HSE12s gives Zr3C2P in P63/mmc a computed band gap Eg of 0.00 eV.
r²SCAN+U gives Bi12MnO20 in C2 a magnetic moment on the manganese atom of 2.37 μB.
r2SCAN gives 2H-zinc monoselenide an elastic tensor component C11 of 107 GPa, an elastic tensor component C12 of 49.0 GPa, an elastic tensor component C13 of 36.5 GPa, an elastic tensor component C33 of 127 GPa and an elastic tensor component C44 of 24.7 GPa.
r2SCAN gives Sn2Al3AgCa3 in P-62m a K0 of 56 GPa.
r²SCAN+U predicts that FeLi4Si2O7 in Cc has an electron effective mass perpendicular to the ab plane of 26 m_e and an effective mass of electrons along the crystallographic b axis of 50 m_e.
r²SCAN with HSE06 band edges predicts that nitrogen at the antimony position in GaNi2Ti2Sb in I-42d (in the growth limit that most favours this defect) (remark: further charges may be stable) has a defect formation energy ΔHD,q (q = +2, EF = EV) of 6.34 eV, a defect formation energy ΔHD,q (q = 0, EF = EV) of 6.09 eV, a defect formation energy ΔHD,q (q = -1, EF = EV) of 6.60 eV, a defect formation energy ΔHD,q (q = -3, EF = EV) of 8.21 eV and a defect formation energy ΔHD,q (q = -4, EF = EV) of 9.16 eV.
r2SCAN predicts that Lu2Sc2HfN4 in Cm has a density ρ of 9.080 g/cm^3, an avg. NN distance rNN of 2.206 angstrom, a lattice parameter along the a axis of 10.30 angstrom, a unit cell dimension b of 4.644 angstrom, a c-axis length of 7.282 angstrom and a conventional unit-cell parameter β of 134.9 degrees.
r²SCAN shifted to the HSE06 gap with spin–orbit coupling gives Bi2WO4(TeO3)2 in C2/c a refractive index in the long-wavelength limit of 2.32, a high-frequency dielectric constant of 5.38, a refractive index n (λ = 589 nm) of 2.42, a birefringence in the long-wavelength limit of 0.062, a birefringence at 589 nm of 0.073 and a νd of 17.
optB86b-vdW gives CuGeSbS4 in R3c a formation energy per atom of -0.28 eV/atom.
r2SCAN gives Tb3P2S(010) surface in Immm an E_vac − EF of 2.91 eV.
r²SCAN+rVV10 predicts that a neutral selenium monovacancy in rock-salt lanthanum monoselenide in Fm-3m (selenium chemical potential at its upper limit) has a formation enthalpy of 5.16 eV.
r2SCAN predicts that SrAu6InSb2 in Cmcm has an absolute value of the nuclear quadrupole coupling constant of indium of 381 MHz, a highest In NQR frequency of 61.8 MHz, an electric field gradient (EFG) Vzz at antimony nuclei of -10.7 ×10²¹ V/m², an EFG asymmetry parameter η at the Sb site of 0.20, an absolute value of the nuclear quadrupole coupling constant of antimony of 140 MHz and a highest Sb NQR frequency of 41.7 MHz.
r²SCAN with spin–orbit coupling gives Ga3CoY4 in Pmm2 a magnetic polarization J (spin only) of 0.06 T.
r2SCAN gives ZrCu5 on ZnO(0001) an areal energy density of the interface of -0.73 J m⁻².
r²SCAN+rVV10 with HSE06 band edges gives Y on Cd's site in CdTe in P6422 (in the growth that favours it most) a defect formation energy ΔHD,q (q = +1, EF = EV) of 0.03 eV and a defect formation energy ΔHD,q (q = 0, EF = EV) of 0.95 eV.
r²SCAN+rVV10 predicts that a bilayer with BiOBr on top of Bi2Te3 has a binding energy Eb of 11.77 meV Å⁻² and a van der Waals gap of 3.588 angstrom.
r²SCAN with HSE06 band edges predicts that a silicon self-interstitial in chalcopyrite BeSiAs2 (in the growth limit that most favours this defect) has a defect formation energy ΔHD,q (q = +2, EF = EV) of 2.94 eV, a defect formation energy ΔHD,q (q = +1, EF = EV) of 3.90 eV, a defect formation energy ΔHD,q (q = 0, EF = EV) of 4.62 eV, a defect formation energy ΔHD,q (q = -1, EF = EV) of 6.14 eV and a defect formation energy ΔHD,q (q = -2, EF = EV) of 7.91 eV.
r2SCAN gives Ag2HP3O9 in P-1 a conduction-band effective mass of 0.65 m_e.
HSE06 predicts that the vacancy-tungsten pair (V(O)–W(Hf)) in m-hafnium(IV) oxide (remark: some electrons of W_Hf–v_O(-3) may be the host's own; some electrons of W_Hf(-3) may be the host's own) has a pairing energy (Fermi level at the conduction band minimum, positive = bound) of 1.91 eV.
HSE06 predicts that Mg2BaAs2O8 in R-3 has a cell volume per atom of 13.3 Å^3/atom.
MS2 gives Pd5Co in C2/m a net magnetic moment μ of 0.68 μB per atom.
r2SCAN gives AuCaSrBa2 in P4/mmm a c-axis resistivity–mean free path product of 36.57 10⁻¹⁶ Ω m².
BEEF-vdW gives BeCs4As2 in R-3m a frequency of the lowest Γ-point optical mode (negative values denote imaginary frequencies) of 31.67 cm-1.
r2SCAN gives GaMg7 in P-6m2 an average Ga Bader charge of -2.77 e.